## ZnGa2GeN4 (space group I-42m)
RPA@r²SCAN results
remark: doubtful: it includes the strain energy of another functional's geometry
formation energy per atom: -0.47 eV atom⁻¹

## gadolinium molybdenum oxide (GdMo16O44) (space group P1)
r²SCAN+U results
formation energy per atom: -2.04 eV atom⁻¹

## intermetallic SrCaPtAl (space group R3m)
AM05 results
formation energy per atom: -0.58 eV atom⁻¹

## cadmium zinc tungsten oxide (CdZn3W4O16) (space group P2)
DFT-r2SCAN results
formation energy per atom: -2.11 eV atom⁻¹

## titanium tin oxide (Ti4SnO10) (space group P-1)
DFT-r2SCAN results
formation energy per atom: -3.00 eV atom⁻¹

## Cs2PtC6N6 (space group P-31m)
DFT (LDA) results
remark: doubtful: it includes the strain energy of another functional's geometry
formation energy per atom: 0.05 eV atom⁻¹

## L12 Mn3Sb (space group Pm-3m)
DFT-r2SCAN results
formation energy per atom: -0.08 eV atom⁻¹

## C11H10Cl2N2O9 (space group P21212)
r²SCAN+rVV10 results
formation energy per atom: -0.15 eV atom⁻¹